DFT-LDA predicts that AsSb$_3$Se$_4$Te$_2$ (space group Pm, monoclinic) has a volume of the unit cell of 262.3 Å³, a number of formula units Z of 1 and a volume per atom of 26.23 Å³. r²SCAN predicts that La3YMn4Si4 (space group P4mm) has a volume of the unit cell (12 atoms) of 258.0 Å³.